Simulation summary

Sr3Mg7Zn4 [C2/m] by DFT-r2SCAN -> real part of the dielectric constant at a wavelength of 633 nm -15, ε″(633 nm) 11
Y4Pd15Bi [P4/mmm] by DFT-r2SCAN -> real part of the dielectric constant at a wavelength of 633 nm 11, ε″(633 nm) 18
SrCd2Ga2 [I4/mmm] by DFT-r2SCAN -> real part of the dielectric constant at a wavelength of 633 nm 5.3, ε″(633 nm) 14
SrZn13 [Fm-3c] by DFT-r2SCAN -> real part of the dielectric constant at a wavelength of 633 nm -8.4, ε″(633 nm) 44
YZr2Al6 [P6/mmm] by DFT-r2SCAN -> real part of the dielectric constant at a wavelength of 633 nm 5.8, ε″(633 nm) 19
BaBe13 [Fm-3c] by DFT-r2SCAN -> real part of the dielectric constant at a wavelength of 633 nm 1.4, ε″(633 nm) 17
La2ZrRh4As3 [P-4m2] by DFT-r2SCAN -> real part of the dielectric constant at a wavelength of 633 nm 7.6, ε″(633 nm) 18
TiNiPdZn [I-4m2] by DFT-r2SCAN -> real part of the dielectric constant at a wavelength of 633 nm 8.2, ε″(633 nm) 25
Ni2RhAu [P4/mmm] by DFT-r2SCAN -> real part of the dielectric constant at a wavelength of 633 nm -17, ε″(633 nm) 23
Nb14MoZn [P4/mmm] by DFT-r2SCAN -> real part of the dielectric constant at a wavelength of 633 nm -14, ε″(633 nm) 26
Sr2Pd2Zn3 [C2/m] by DFT-r2SCAN -> real part of the dielectric constant at a wavelength of 633 nm -10, ε″(633 nm) 8.9
Au2Zn2Sn [I4/mmm] by DFT-r2SCAN -> real part of the dielectric constant at a wavelength of 633 nm -19, ε″(633 nm) 19
Sr2CoGaN [P4/mmm] by DFT-r2SCAN -> real part of the dielectric constant at a wavelength of 633 nm 0.58, ε″(633 nm) 8.2
HfZrBiP [P-3m1] by DFT-r2SCAN -> real part of the dielectric constant at a wavelength of 633 nm 5.0, ε″(633 nm) 17
La2CoPdN [P4/mmm] by DFT-r2SCAN -> real part of the dielectric constant at a wavelength of 633 nm 2.0, ε″(633 nm) 17
Hf6ZnAl [P4/mmm] by DFT-r2SCAN -> real part of the dielectric constant at a wavelength of 633 nm -2.8, ε″(633 nm) 25